First-principles data

Crystal; Symmetry; Method; Remark; Result
VCoGe; #194; PET-OMAD-S (machine-learned potential); -; "volume of the conventional unit cell 72.43 Å³; number of atoms in the cell 6"
rock-salt HfN; #225; r²SCAN; -; "cell volume 92.67 Å³; number of formula units Z 4; volume per atom 11.58 Å³"
LaTbS3; #62; r²SCAN; -; unit cell volume (Z = 4) 471.4 Å³
SrAg2SiTe4; #23; PBEsol; -; cell volume (Z = 2) 467.9 Å³
Mg4Zn2In; #166; BEEF-vdW; -; unit cell volume (hexagonal axes, 21 atoms) 457.7 Å³
CdGePAs; #9; PBEsol; -; conventional cell volume (Z = 4) 376.1 Å³
AgZn2AlSe4; #121; HSE06; -; "unit cell volume 383.2 Å³; number of formula units Z 2"
AgCuCdGeSe4; #82; r²SCAN; -; "unit cell volume 394.6 Å³; number of atoms in the cell 16"
InHCl2; #123; PET-MAD-S 1.6 (machine-learned potential); -; "unit cell volume 96.50 Å³; number of atoms in the cell 4"
Zr3SnS8; #44; GFN1-xTB (tight binding); doubtful: it relaxed to a cell whose proportions differ from the given one's by over 8%; volume of the conventional unit cell (Z = 2) 471.2 Å³
fcc Mo; -; PBE; -; "cell volume V 64.11 Å³; number of atoms in the cell 4"
Cu2ZnGeS4; Ama2; PET-OMat-S (machine-learned potential); -; conventional cell volume (32 atoms) 609.7 Å³
Sr2IrNiO6; #87; r²SCAN; -; cell volume V (20 atoms) 241.3 Å³
TaW3; #40; PET-OMat-S (machine-learned potential); -; unit cell volume (Z = 4) 270.9 Å³
Gd2BiO2; #139; PBEsol; -; unit cell volume (10 atoms) 202.1 Å³
SnGe4; C2/m; PET-OMAD-S (machine-learned potential); -; "unit-cell volume 500.3 Å³; number of formula units Z 4"